DFT results

Crystal; Symmetry; Method; Remark; Result
Ca3ZrSi2O9; P21/c; r²SCAN; -; "elastic constant (C11) 208 GPa; elastic constant (C12) 80.9 GPa; elastic constant (C13) 70.2 GPa; elastic constant (C22) 166 GPa; elastic constant (C23) 76.3 GPa; elastic constant (C33) 197 GPa"
Bi2 Hf3 Zn1 Zr3; P-62m, #189; r²SCAN; -; "elastic constant (C11) 201 GPa; elastic constant (C12) 80.1 GPa; elastic constant (C13) 74.6 GPa; elastic constant (C33) 155 GPa; elastic constant (C44) 72.0 GPa"
Nb12 Pt1 Sn3; Pmmm, #47; r²SCAN; -; "elastic constant (C44) 52.4 GPa; elastic constant (C55) 63.0 GPa; elastic constant (C66) 45.6 GPa"
post-perovskite aluminum oxide; -; r²SCAN; elastically unstable; "elastic constant (C11) 699 GPa; elastic constant (C12) 58.7 GPa; elastic constant (C13) 128 GPa; elastic constant (C22) 511 GPa; elastic constant (C23) 98.7 GPa; elastic constant (C33) 279 GPa"
Ag1 O8 S2 Te1; C2/m, #12; r2SCAN+rVV10; -; elastic constant (C46) -2.2 GPa
Ag1 Ho1 Se2; P212121, #19; r²SCAN; -; "elastic constant (C11) 81.8 GPa; elastic constant (C12) 39.0 GPa; elastic constant (C13) 45.1 GPa; elastic constant (C22) 83.5 GPa; elastic constant (C23) 48.6 GPa; elastic constant (C33) 101 GPa"
C14H24CuN2O10S4; P-1, #2; r2SCAN+rVV10; -; "elastic constant (C11) 19.0 GPa; elastic constant (C12) 12.8 GPa; elastic constant (C13) 15.5 GPa; elastic constant (C22) 36.4 GPa; elastic constant (C23) 13.6 GPa; elastic constant (C33) 25.5 GPa"
N2 Se1 Te2 Y4; C2/m, #12; r²SCAN; elastically unstable; elastic constant (C46) -15.8 GPa
clinopyroxene zinc metasilicate; -; r²SCAN; -; "elastic constant (C11) 126 GPa; elastic constant (C12) 44.7 GPa; elastic constant (C13) 63.5 GPa; elastic constant (C22) 122 GPa; elastic constant (C23) 92.4 GPa; elastic constant (C33) 298 GPa"
B1 Rh3 Zn1; P63/mmc, #194; r²SCAN; -; "elastic constant (C11) 300 GPa; elastic constant (C12) 193 GPa; elastic constant (C13) 166 GPa; elastic constant (C33) 228 GPa; elastic constant (C44) 31.0 GPa"
PbSe3; Pnma; r2SCAN+rVV10; -; "elastic constant (C11) 21.7 GPa; elastic constant (C12) 25.1 GPa; elastic constant (C13) 21.5 GPa; elastic constant (C22) 78.7 GPa; elastic constant (C23) 26.3 GPa; elastic constant (C33) 42.6 GPa"
Mg2WMoO6; P21/c; r2SCAN+U; -; elastic constant (C46) 5.4 GPa
VCrB3; Cmcm; r²SCAN; -; "elastic constant (C44) 265 GPa; elastic constant (C55) 264 GPa; elastic constant (C66) 240 GPa"
CH2N4; P1, #1; r2SCAN+rVV10; -; "elastic constant (C11) 19.6 GPa; elastic constant (C12) 11.9 GPa; elastic constant (C13) 8.0 GPa; elastic constant (C22) 27.1 GPa; elastic constant (C23) 18.1 GPa; elastic constant (C33) 87.7 GPa"
brownmillerite-type dicalcium aluminate; -; r²SCAN; -; "elastic constant (C11) 238 GPa; elastic constant (C12) 139 GPa; elastic constant (C13) 105 GPa; elastic constant (C22) 276 GPa; elastic constant (C23) 57.7 GPa; elastic constant (C33) 285 GPa"
Li7 Nb8 O24; P1, #1; r²SCAN; -; "elastic constant (C45) 2.7 GPa; elastic constant (C46) 0.3 GPa; elastic constant (C56) -4.1 GPa"